First-principles data

We ran HSE06 on Nb substituting for Ga (NbGa) in a-Ga–O (40 at.% Ga and 60 at.% O) (remark: this method failed its lab check; a learned potential made the glass) and found that its σ of ε(+2/+1) − E_VBM over sites is 0.30 eV and its σ of ε(+2/0) − E_VBM over sites is 0.22 eV.